[DFT-r2SCAN] YBO3 (space group P-1): formation energy relative to the convex hull = 23 meV atom⁻¹, cohesive energy = 7.12 eV/atom, density ρ = 4.41 g/cm^3
[DFT-r2SCAN] Sr2ZnCoO2Se2 (space group P3m1): formation energy relative to the convex hull = 15 meV atom⁻¹, cohesive energy = 4.45 eV/atom, density ρ = 4.99 g/cm^3